DFT results

Compound, Symmetry, Method, Remark, Result
monoclinic Au5Si, "Cm, no. 8", DFT (r2SCAN), -, total DOS at the Fermi energy calculated with SOC 0.26 per eV per atom
Ba2Pd3In4Sn, P-4m2, DFT (r2SCAN), -, PDOS(EF) of barium 5d orbitals per eV per atom of Ba 0.66; PDOS(EF) of palladium 4d orbitals per eV per atom of Pd 0.23; PDOS(EF) of indium 5s orbitals per eV per atom of In 0.060; PDOS(EF) of indium 5p orbitals per eV per atom of In 0.74; PDOS(EF) of tin 5s orbitals per eV per atom of Sn 0.054; PDOS(EF) of tin 5p orbitals per eV per atom of Sn 0.22
orthorhombic BiZrHf, "Pnma, no. 62", DFT (r2SCAN), -, average interband ε₂ between 800 and 2500 nm 32
tetragonal NpU3Rb4O12, "I4/mmm, no. 139", hybrid DFT (HSE06), -, calculated E_gap 3.09 eV
monoclinic Pb2Cd2Rb3Cs, "Pm, no. 6", DFT (r2SCAN), -, hull distance 2 meV per atom; atomization energy per atom 1.60 eV per atom; volumetric mass density 4.81 g/cm³; heat of formation with spin-orbit effects included -0.281 eV per atom
MgV2Ni9, P4/mmm, DFT (r2SCAN), -, formation energy -0.18 eV per atom
tetragonal NiCo2, "I41/amd, no. 141", DFT (r2SCAN), -, cell volume per atom 10.7 Å3/atom
C49-TiSi2 on AlAs(001), -, DFT (r2SCAN), -, interface energy 0.81 J/m²
orthorhombic ordered Sc0.5Ga0.5N, "Pmm2, no. 25", HISS, -, calculated E_gap 3.13 eV
Ba2PbSiSe6, C2, DFT (r2SCAN), doubtful: the cell and its end members may not have kept one structure, ΔH_mix relative to BaSiSe3 (C2/m) and BaPbSe3 (C2/m) 35.51 meV per atom
orthorhombic CoNi2Se4, "Imma, no. 74", DFT (r2SCAN), -, PDOS(EF) of nickel 3d orbitals per eV per atom of Ni 0.50; PDOS(EF) of cobalt 3d orbitals per eV per atom of Co 0.41; PDOS(EF) of selenium 4p orbitals per eV per atom of Se 0.34
tetragonal ZnPtNi2, "P4/mmm, no. 123", DFT (r2SCAN), -, mean Bader basin volume V_Bader of Ni 11.0 Å^3; mean Bader basin volume V_Bader of Pt 17.6 Å^3; mean Bader basin volume V_Bader of Zn 10.1 Å^3